compound, symmetry, method, R(450 nm) [%], R(550 nm) [%], R(633 nm) [%], R(650 nm) [%]
orthorhombic Sc2IrAuGa4, Amm2, r²SCAN, 50, 50, 55, 55
rhombohedral La2NiIr3, R-3m, r²SCAN, 51, 54, 63, 64
monoclinic Y6SbP2Te3, C2/m, r2SCAN+rVV10, 31, 28, 28, 28
cubic MgPtCu4, F-43m, r²SCAN, 63, 63, 62, 62
hexagonal Zr4Ga3, P6/mmm, r²SCAN, 49, 57, 55, 55
Ni2IrZn4, I4/mmm, r²SCAN, 51, 61, 60, 59
monoclinic In3Ga7, C2/m, r²SCAN, 89, 89, 89, 89
TiTa2Si6, C222, r²SCAN, 50, 50, 46, 46